Computed values

1. Ba$_{3}$WB$_{2}$O$_{9}$ (space group Cm): r²SCAN conventional cell volume 428.1 Å³, number of formula units Z 2
2. V$_{3}$IrRh (space group Cmmm): PBEsol conventional cell volume (20 atoms) 267.3 Å³
3. TiCu6GeS8 (space group F-43m, #216): r²SCAN conventional cell volume 1163 Å³, number of atoms in the cell 64, volume per atom 18.17 Å³
4. CaMgTi$_{4}$O$_{8}$ (space group Amm2): HISS conventional cell volume 285.1 Å³, number of formula units Z 2
5. TiTaC$_{2}$ (space group R-3m): SevenNet-0 (machine-learned potential) conventional cell volume (hexagonal axes, 12 atoms) 128.6 Å³, volume per atom 10.72 Å³
6. GeTeSe (space group Pmm2): r²SCAN+rVV10 conventional cell volume (3 atoms) 85.74 Å³
7. Na$_{2}$BaMgP$_{2}$O$_{8}$ (space group P-3): PBE conventional cell volume (Z = 1) 175.4 Å³
8. Ba$_{2}$LaAs$_{2}$Cl (space group Pmmn): HSE06 conventional cell volume (12 atoms) 409.7 Å³, volume per atom 34.14 Å³